DFT results

PtCuBiS$_{3}$ [P2$_{1}$2$_{1}$2$_{1}$], n-type carriers by r2SCAN+SOC (remark: The undoped crystal's own electrons and holes change the coefficient by 10 μV/K or more up to 10¹⁹ per cm³ at 600 K and up to 10²⁰ at 900 K, and the second set's often at heavier doping and lower temperature too. Those values hang on the gap, and on giving electrons and holes the same relaxation time. r2SCAN usually makes a gap too narrow) → Seebeck coefficient α for a doping density of 1e+18/cm³ at 900 K -65 μV/K, Seebeck coefficient α for a doping density of 1e+19/cm³ at 900 K -137 μV/K, Seebeck coefficient α for a doping density of 1e+20/cm³ at 900 K -264 μV/K, Seebeck coefficient α for a doping density of 1e+21/cm³ at 900 K -121 μV/K
lucabindiite (KAs$_{4}$O$_{6}$Cl), n-type carriers by HSE06+SOC → Seebeck coefficient α for a doping density of 1e+18/cm³ at 900 K -738 μV/K, Seebeck coefficient α for a doping density of 1e+19/cm³ at 900 K -540 μV/K, Seebeck coefficient α for a doping density of 1e+20/cm³ at 900 K -344 μV/K, Seebeck coefficient α for a doping density of 1e+21/cm³ at 900 K -163 μV/K
Ca$_{3}$SeS$_{2}$ [P$\bar{3}$m1], n-type carriers by r2SCAN+SOC → Seebeck coefficient α for a doping density of 1e+18/cm³ at 900 K -644 μV/K, Seebeck coefficient α for a doping density of 1e+19/cm³ at 900 K -446 μV/K, Seebeck coefficient α for a doping density of 1e+20/cm³ at 900 K -253 μV/K, Seebeck coefficient α for a doping density of 1e+21/cm³ at 900 K -91 μV/K
UNa$_{2}$F$_{8}$ [I4/mmm], p-type conduction by r2SCAN+SOC (remark: The holes are so heavy that they may hop rather than move in bands, which the calculation assumes) → Seebeck coefficient α for a doping density of 1e+18/cm³ at 900 K 844 μV/K, Seebeck coefficient α for a doping density of 1e+19/cm³ at 900 K 645 μV/K, Seebeck coefficient α for a doping density of 1e+20/cm³ at 900 K 447 μV/K, Seebeck coefficient α for a doping density of 1e+21/cm³ at 900 K 252 μV/K
BaH2 [P63/mmc], holes by r2SCAN+SOC → Seebeck coefficient α for a doping density of 1e+18/cm³ at 900 K 579 μV/K, Seebeck coefficient α for a doping density of 1e+19/cm³ at 900 K 382 μV/K, Seebeck coefficient α for a doping density of 1e+20/cm³ at 900 K 193 μV/K, Seebeck coefficient α for a doping density of 1e+21/cm³ at 900 K 75 μV/K
TbNaSe$_{2}$ [R$\bar{3}$m], p-type conduction by DFT-HSE06 → Seebeck coefficient α for a doping density of 1e+18/cm³ at 900 K 730 μV/K, Seebeck coefficient α for a doping density of 1e+19/cm³ at 900 K 532 μV/K, Seebeck coefficient α for a doping density of 1e+20/cm³ at 900 K 337 μV/K, Seebeck coefficient α for a doping density of 1e+21/cm³ at 900 K 156 μV/K
MgCaSrBaSi$_{2}$O$_{8}$ [P3m1], p-type conduction by HSE06+SOC → Seebeck coefficient α for a doping density of 1e+18/cm³ at 900 K 869 μV/K, Seebeck coefficient α for a doping density of 1e+19/cm³ at 900 K 671 μV/K, Seebeck coefficient α for a doping density of 1e+20/cm³ at 900 K 473 μV/K, Seebeck coefficient α for a doping density of 1e+21/cm³ at 900 K 274 μV/K
orthorhombic KCN [Pmmn], n-type carriers by HSE06+SOC → Seebeck coefficient α for a doping density of 1e+18/cm³ at 900 K -740 μV/K, Seebeck coefficient α for a doping density of 1e+19/cm³ at 900 K -542 μV/K, Seebeck coefficient α for a doping density of 1e+20/cm³ at 900 K -347 μV/K, Seebeck coefficient α for a doping density of 1e+21/cm³ at 900 K -177 μV/K
chalcopyrite AlCuS$_{2}$ [I$\bar{4}$2d], p-type conduction by HSE06+SOC → Seebeck coefficient α for a doping density of 1e+18/cm³ at 900 K 789 μV/K, Seebeck coefficient α for a doping density of 1e+19/cm³ at 900 K 590 μV/K, Seebeck coefficient α for a doping density of 1e+20/cm³ at 900 K 395 μV/K, Seebeck coefficient α for a doping density of 1e+21/cm³ at 900 K 215 μV/K
monoclinic YLiO$_{2}$, p-type conduction by r2SCAN+SOC → Seebeck coefficient α for a doping density of 1e+18/cm³ at 900 K 836 μV/K, Seebeck coefficient α for a doping density of 1e+19/cm³ at 900 K 638 μV/K, Seebeck coefficient α for a doping density of 1e+20/cm³ at 900 K 439 μV/K, Seebeck coefficient α for a doping density of 1e+21/cm³ at 900 K 240 μV/K
SnZnCuAgTe$_{4}$ [I$\bar{4}$], p-type conduction by r2SCAN+SOC (remark: The undoped crystal's own electrons and holes change the coefficient by 10 μV/K or more up to 10²⁰ per cm³ at 300 K, up to 10²⁰ at 600 K and up to 10²⁰ at 900 K, and the second set's often at heavier doping and lower temperature too. Those values, of which some even have their sign reversed, hang on the overlap, and on giving electrons and holes the same relaxation time. r2SCAN can close a real gap. HSE06 gives these bands a gap of 0.24 eV) → Seebeck coefficient α for a doping density of 1e+18/cm³ at 900 K -20 μV/K, Seebeck coefficient α for a doping density of 1e+19/cm³ at 900 K -14 μV/K, Seebeck coefficient α for a doping density of 1e+20/cm³ at 900 K 44 μV/K, Seebeck coefficient α for a doping density of 1e+21/cm³ at 900 K 99 μV/K
swedenborgite Be$_{4}$NaSbO$_{7}$, p-type conduction by HSE06+SOC → Seebeck coefficient α for a doping density of 1e+18/cm³ at 900 K 855 μV/K, Seebeck coefficient α for a doping density of 1e+19/cm³ at 900 K 657 μV/K, Seebeck coefficient α for a doping density of 1e+20/cm³ at 900 K 459 μV/K, Seebeck coefficient α for a doping density of 1e+21/cm³ at 900 K 261 μV/K